Calculated properties

Crystal  Symmetry  Case  Method  Remark  Result  experiment
Sc2BiAsO6  R3m  -  DSH  -  calculated energy gap 5.90 eV  -
NdZnB5O10  P21/c, #14  -  HSE06  4f levels left out  calculated energy gap 7.22 eV  -
ZrTi2Pd3Si3  P3m1  -  PBEsol  -  orientationally averaged effective hole mass (harmonic average) 0.823 m₀; arithmetic mean of the Voigt and Reuss shear moduli 61.28 GPa; Hill-averaged Young's modulus 162.6 GPa; elastic stiffness coefficient c11 252.2 GPa; elastic stiffness coefficient c12 113.9 GPa  -
BaCu2TiS4  I222  at 1.5 GPa  N12  -  orientationally averaged effective hole mass (harmonic average) 0.453 m₀  -
P-3m1 Cs2PtC2(10-10) on F-43m CdS(110)  -  -  r²SCAN+rVV10  -  work of separation 0.333 J m-2; minimum atom–atom distance between film and substrate 3.44 angstrom; interfacial dipole -2.48 eV  -
Sr3Zn2Si3  Cmcm, #63  -  r2SCAN  -  resistivity–mean free path product along the worst axis 51.2 ×10⁻¹⁶ Ω m²  -
Zr8C2N3  C2/m, #12  -  r2SCAN  -  phonon-limited resistivity along the most conductive direction at 300 K 57.58 μΩ cm  -
Cu2InSe3  Cc, #9  -  HSE06  -  calculated energy gap 0.00 eV  -
La2BeO4  Pnma, #62  -  HSEsol  -  V/N 14.8 A^3/atom  -
interfacial Pt_Er in Er3Si5(11-21)/Si(001)  -  1.69×10¹⁴ atoms/cm²  r2SCAN  another sort of site lies lower; an idealized interface; this method failed its lab check  energy of segregation to the interface from within Er3Si5 -0.45 eV; electron barrier change due to interface doping, ΦBn(doped) − ΦBn(clean) 0.07 eV  -
Ti5In2Ga  I4/mmm, #139  -  r2SCAN  -  3d orbital population per Ti atom (occupied states) 2.9; occupied Ti 3d band center relative to the Fermi level -1.28 eV; 5s orbital population per In atom (occupied states) 1.1; occupied In 5s band center relative to the Fermi level -6.32 eV; 5p orbital population per In atom (occupied states) 2.5; occupied In 5p band center relative to the Fermi level -3.23 eV  -
La4PdIn3  P4/mmm, #123  -  r2SCAN  -  Re(ε) at 633 nm -2.3; dielectric loss factor ε″ at 633 nm wavelength 22  -
moissanite-6H (silicon carbide)  -  B atom occupying a Si lattice site (B_Si), 2b site (1/3, 2/3, 0.17)  DD-RSH-CAM  further charges may be stable  (+/0) level relative to the valence band maximum 0.48 eV; (+/0) level's depth below the conduction band minimum 2.66 eV; (0/-) level relative to the valence band maximum 0.64 eV; (0/-) level's depth below the conduction band minimum 2.50 eV  SiC (6H, P63mc): defect level above the valence band 300 meV (for B, acceptor), defect level above the valence band 0.65 eV (for B, acceptor)
high-temperature tetragonal niobium oxyphosphate  -  +1.6% biaxial strain in (100), no Poisson relaxation  HSE06  -  lowest zone-centre optic mode frequency (negative when imaginary) 87.18 cm^-1  -
interface between nickel disilicide and silicon(100), with Mo segregation  -  -  r²SCAN with HSE06 band edges  this method failed its lab check  Schottky barrier Φn 0.34 eV; Schottky barrier Φp 0.78 eV  -
NiCr3S6  R-3, #148  T/K = 600  r2SCAN  -  size of cubic forces relative to harmonic forces in per cent for classical thermal motion 25; four-phonon scattering as a percentage of all scattering of heat-carrying phonons 14; percentage of lattice thermal conductivity from wave-like tunnelling 11  -